La2PdIn3 in Pmm2; r²SCAN; La 5d partial density of states at the Fermi level per eV per La atom 0.82; La 4f partial density of states at the Fermi level per eV per La atom 0.086; Pd 4d partial density of states at the Fermi level per eV per Pd atom 0.18; In 5s partial density of states at the Fermi level per eV per In atom 0.018; In 5p partial density of states at the Fermi level per eV per In atom 0.39
monoclinic intermetallic SrPdAl2 in #11; r²SCAN; elastic Debye temperature θ_D 322.3 K
Fe4O3F5 in Pc; r2SCAN+U shifted to the HSE06 gap; refractive index at 589 nm for light polarized along b 2.07; index of refraction at 32° to the a-axis for a wavelength of 589 nm 2.15; refractive index n for 589 nm light polarised at 25° to the c axis 2.58
monoclinic Al(SO4)(OH) in #15; r²SCAN; most intense Raman peak 1085 cm-1; percent of the area under the Raman spectrum due to the strongest band 29; scattering efficiency of the strongest Raman line 52 ×10⁻⁹ per cm per sr; Raman efficiency summed over all modes 180 ×10⁻⁹ per cm per sr; directionally averaged high-frequency permittivity 2.59
wurtz-stannite copper cadmium tin sulfide; r²SCAN; electron effective mass 0.11 mₑ
ZrRu(110) on strontium titanate (110); r2SCAN+rVV10 (remark: this method failed a lab check: work of separation); interfacial work of separation 2.31 J/m2
Cs4SiGeS6 in Cm, at 2 GPa; GGA-PBEsol; lowest optical-branch frequency at the BZ center (negative for an imaginary mode) 24.22 cm-1
monoclinic iron niobium oxide Fe3NbO6 in #9; r²SCAN; bulk modulus B_0 154 GPa
trigonal yttrium copper sulfide YCuS2 in #156; r²SCAN; formation energy -1.62 eV per atom
monoclinic lithium orthoniobate (Li3NbO4) in #13, (10-1) slab, terminated by Li3NbO4 over Li3NbO4, from the bulk band edges; r²SCAN; CBM depth below vacuum 2.50 eV
Ag5Ga in C2/m; r²SCAN; second-order elastic constant C46 1.6 GPa
monoclinic AgBS2 in #4; HSE; theoretical minimum direct band gap 2.69 eV; theoretical band gap including spin-orbit coupling 2.57 eV